When intermetallic Ni15IrZn4 in #123 is calculated with r2SCAN with spin–orbit coupling, the spin magnetisation is 0.43 T.
We ran r2SCAN with spin–orbit coupling on VFe8 in I4/mmm and found that its spin magnetisation is 1.96 T.
When LiBaVCl6 in P312 is calculated with r2SCAN with spin–orbit coupling, the spin magnetisation is 0.10 T.
When V2NiPd8 in C2/m is calculated with r2SCAN with spin–orbit coupling, the spin magnetisation is 0.18 T.
We ran r2SCAN with spin–orbit coupling on VNi12Al3 in P4/mmm and found that its spin magnetisation is 0.12 T.
We ran r2SCAN with spin–orbit coupling on Co4AsP3 in #6 and found that its spin magnetisation is 0.15 T.
We ran r2SCAN with spin–orbit coupling on intermetallic Fe2TiSn in #123 and found that its spin magnetisation is 0.80 T.
When GeVF5 in #15 is calculated with r2SCAN with spin–orbit coupling, the spin magnetisation is 0.24 T.
We ran r2SCAN with spin–orbit coupling on ZrMn3Rh4 in Im-3m and found that its spin magnetisation is 1.32 T.
When intermetallic CrPd14Sn in #123 is calculated with r2SCAN with spin–orbit coupling, the spin magnetisation is 0.15 T.
We ran r2SCAN with spin–orbit coupling on Rb2CuCrS4 in Fddd and found that its spin magnetisation is 0.06 T.
We ran r2SCAN with spin–orbit coupling on Pt2CoAl in I4/mmm and found that its spin magnetisation is 0.46 T.